CaPdZn in Pnma, #62 by r2SCAN → V/N 20 Å³/atom
Sc2HfCO2 in P63/mmc, (10-10) surface by LDA → specific surface energy 1.9 J/m2
H2HgNCl in Pmma, #51, [010] axis strained uniaxially by -1% by evGW@r²SCAN → computed minimum vertical band gap 5.606 eV
La6RhO12 in R-3, #148, for T = 300 K by r2SCAN → phonon thermal conductivity 3.6 W/(m·K), lattice contribution to thermal conductivity in the isotopically pure limit 3.6 W/(m·K), κ_lat (grain size 100 nm) 2.4 W/(m·K), thermal diffusivity α (lattice only) 1.6 mm²/s, isochoric volumetric heat capacity 2.19 MJ/(m³ K), specific-heat-weighted anharmonic phonon linewidth in percent of frequency 2.8
K4Y3NpS8 in R-3m by r²SCAN+rVV10 → mean Bader atomic volume of potassium 20.7 Å^3, mean Bader atomic volume of yttrium 14.6 Å^3, mean Bader atomic volume of neptunium 20.9 Å^3, mean Bader atomic volume of sulfur 33.3 Å^3
Ag3ZnGaAl in P2_1/m, #11 by r2SCAN → ε_2 at 0.5 eV excluding the intraband (Drude) term 161, ε_2 at 0.75 eV excluding the intraband (Drude) term 103, ε_2 at 1 eV excluding the intraband (Drude) term 62, ε_2 at 1.25 eV excluding the intraband (Drude) term 41, ε_2 at 1.5 eV excluding the intraband (Drude) term 30, ε_2 at 2 eV excluding the intraband (Drude) term 18
FePd6 in C2/m by r2SCAN → stiffness coefficient c44 90.5 GPa, stiffness coefficient c55 56.9 GPa, stiffness coefficient c66 90.4 GPa, stiffness coefficient c15 -26.0 GPa, stiffness coefficient c25 -2.0 GPa, stiffness coefficient c35 28.2 GPa
Rb3Hg4F12 in Im-3 by r2SCAN → plasma energy 1.92 eV, root-mean-square Fermi velocity 3.09 ×10⁵ m/s, product of resistivity and mean free path 41.7 ×10⁻¹⁶ Ω m²
SnSe monolayer contacted by Sb(01-12) by r²SCAN+rVV10 with HSE06 band edges (remark: this method failed a lab check: a barrier's change between two contacts, against spectra) → electron injection barrier 0.849 eV, hole injection barrier 0.696 eV
AuSn3Sb in P2_1/c, #14, (010) surface plane, 8.9 Å thick film by r2SCAN → nearest-neighbor distance averaged over all atoms 2.797 angstrom, film thickness (nucleus to nucleus) 7.907 angstrom, shortest nearest-neighbor distance 2.713 angstrom
BaCaPb in Pnma, #62 by r²SCAN shifted to the HSE06 gap → computed absorption onset relative to the band gap 0.07 eV, energy at which direct absorption first reaches 10 per micrometre 1.33 eV, α at 589 nm (direct transitions only) 48 per μm, ideal solar conversion efficiency of a 0.5 micron thick PV cell without phonon-assisted absorption 18.4 %
In3PO4 in P6_3, #173, substitutional Cd on the In site, at the defect's most favorable μ limit by r²SCAN with HSE06 band edges (remark: further charges may be stable) → formation energy (charge 0, Fermi level at VBM) 0.93 eV, formation energy (charge -1, Fermi level at VBM) 1.11 eV
Ru3CuAl4 in Pmmm, #47 by r2SCAN → ruthenium 4d occupation number per atom 7.7, band center ε_4d − E_F of occupied Ru states -2.42 eV, copper 3d occupation number per atom 9.7, band center ε_3d − E_F of occupied Cu states -3.92 eV, aluminum 3p occupation number per atom 2.1, band center ε_3p − E_F of occupied Al states -4.12 eV
Li4CdN2 in R-3m by SevenNet-0 (machine-learned potential) → bulk modulus B 62 GPa
chromium oxide hydroxide in Pmn2_1, #31, for T = 600 K by r²SCAN+U → lattice contribution to the thermal conductivity parallel to a 25 W/(m·K), κ_lat (b axis) 16 W/(m·K), lattice thermal conductivity along the c axis 20 W/(m·K)
FeV2O4 in Fd-3m, #227 by r²SCAN+rVV10 → computed energy band gap 0.4 eV
CaAlB3O7 in Cmme by HSE06 → computed energy band gap 7.3 eV
Fe2Pd3Pt in Cmcm, #63 by r2SCAN → DOS at the Fermi level 0.49 per eV per atom
orthorhombic calcium silicon nitride, substitutional Ni on the Ca site, 8c (0.24, 0.51, 0.57) by r²SCAN with HSE06 band edges (remark: further charges may be stable) → (-2/-4) transition level above the valence band 4.68 eV
tetragonal Ni3P(110)/rhombohedral Bi2Se3(0001) Schottky contact by r²SCAN+rVV10 with HSE06 band edges (remark: this method failed a lab check: a barrier's change between two metals on one substrate) → hole injection barrier 1.02 eV
MgPdPt2O6 in Cmmm, #65, Mg antisite on the Pd site, chemical potential limit: equilibrium with host decomposition phases by r²SCAN with HSE06 band edges → formation energy (charge 0, Fermi level at VBM) 1.00 eV
Mg9Si5 in P6_3/m, #176 by r2SCAN → bulk modulus 62.3 GPa
AgCrF5 in C2/m, #12 by r²SCAN+U → b-axis hole effective mass 3.8 m0, hole effective mass at 2 degrees from the crystallographic a direction 21 m0
LaPt3Ge in I4mm, #107 by r2SCAN → DOS(E_F) (with SOC) 0.57 per eV per atom